ScCo$_4$Sb$_2$(100) surface (P4$_2$/mnm), 7.3 Å thick layer
functional: r²SCAN
work function φ: 4.4 eV

HfNiCuSi$_2$(101) surface (I$\bar{4}$m2), top layer Cu, then Si
functional: r²SCAN
work function φ: 4.8 eV

Sc6AsS5 (C2/m), (131) surface, ending in Sc6AsS5 over Sc6AsS5
functional: r²SCAN
work function φ: 2.9 eV

Hf$_3$Zr$_2$C$_2$N$_3$(110) surface (I4mm), 9.1 Å thick layer
functional: HSE06
work function φ: 2.5 eV

MgCu$_2$In$_2$S$_5$(010) surface (Cm), 5.9 Å thick layer
functional: r²SCAN
work function φ: 4.7 eV

HoCo2Si2 (001) (I4/mmm), Si-terminated, with 2 Co beneath
functional: r²SCAN
work function φ: 4.7 eV

CaLa$_2$Si$_2$S$_2$(01$\bar{1}$2) surface (R$\bar{3}$m)
functional: r²SCAN
work function φ: 2.7 eV

TbWC$_2$(100) surface (Pnma), top layer C, then C and TbW
functional: r²SCAN
work function φ: 4.1 eV